First-principles data

Sr2PbO4-type Cd2SnO4 by BEEF-vdW → unit-cell volume 187.3 Å³, number of formula units Z 2
Y2Mg2In (space group No. 65) by DFT-r2SCAN → unit cell volume (Z = 2) 261.2 Å³, volume per atom 26.12 Å³
SiCl2F2 (space group No. 43) by r2SCAN+rVV10 → conventional cell volume (Z = 8) 890.0 Å³
FeB-type TiSi by DFT (LDA) → volume of the unit cell 113.2 Å³, number of atoms in the cell 8
Ti4AlSiC2 (space group No. 187) by DFT-PBEsol → unit-cell volume (Z = 1) 104.8 Å³
In31MoTe16Se32 (space group Cm) by r2SCAN+rVV10 → unit cell volume (Z = 2) 5371 Å³
YNiIn2 (space group Cmcm) by DFT-r2SCAN → unit cell volume (Z = 4) 329.6 Å³
HfTaS2Te2 (space group No. 10) by PBE+D3(BJ) → volume of the conventional unit cell (Z = 1) 140.2 Å³
demicheleite-(I) (BiSI) by PET-MAD-S 1.6+D3(BJ) (machine-learned potential) → unit cell volume 371.8 Å³, number of formula units Z 4
Zr3WN6 (space group No. 45) by DFT-r2SCAN → unit cell volume 1014 Å³, number of atoms in the cell 80
Zn2GeSiSb3As (space group No. 1) by DFT-HSE06 → unit cell volume 212.3 Å³, number of formula units Z 1, volume per atom 26.54 Å³
RbAgO2 (space group No. 47) by vdW-DF-C09 → unit cell volume 68.11 Å³, number of atoms in the cell 4